Calculated properties

We ran r2SCAN+rVV10 on the cubic TiN(100)/rhombohedral InSe(0001) interface (remark: this method failed a lab check: work of separation) and found that its separation work is 0.52 J/m2. We ran DFT-r2SCAN on Al2 K2 S1 Se3 in P1 (remark: doubtful: two programs disagree under PBEsol) and found that its mh* (harmonic average over directions) is 1.997 m0. When Ag2 Cr3 S8 Ta1 in R-3m (moments aligned in the same direction) is calculated with DFT (LDA), the cell volume per atom is 17.9 Å³ per atom. We ran DFT-r2SCAN on Mg3 Nb1 Pd12 in P4/mmm and found that its λ_dip (reflectance) is 460 nm and its dip reflectance is 55 %. When Cu4 Hf1 Y1 in P4/mmm is calculated with DFT-r2SCAN, the orbital-resolved DOS at EF for Y 4d (eV⁻¹ per Y atom) is 0.34, the orbital-resolved DOS at EF for Hf 5d (eV⁻¹ per Hf atom) is 1.09 and the orbital-resolved DOS at EF for Cu 3d (eV⁻¹ per Cu atom) is 0.071. When NH4Sn(HPO4)F in Pnma is calculated with r2SCAN+rVV10, the EFG Vzz (N) is -0.46 ×10²¹ V/m², the (Vxx − Vyy)/Vzz at the N site is 0.91, the abs(CQ) for N is 0.225 MHz, the highest NQR transition frequency for N is 0.220 MHz, the EFG Vzz (Sn) is -26.0 ×10²¹ V/m² and the (Vxx − Vyy)/Vzz at the Sn site is 0.06. We ran rVV10 on Cr4 Ru1 in I4/m ((001)-plane biaxial strain: +2%, cell clamped out of plane) and found that its computed electronic band gap is 0.00 eV. When S6 Sc3 Y1 in P21/m is calculated with r2SCAN shifted to the HSE06 gap, the refractive index extrapolated to infinite wavelength is 2.71, the electronic contribution to the dielectric constant is 7.32, the n(589 nm) is 3.00, the long-wavelength birefringence is 0.039, the birefringence value (Δn) at λ = 589 nm is 0.075 and the E_onset (direct absorption, α = 1/μm) is 2.21 eV.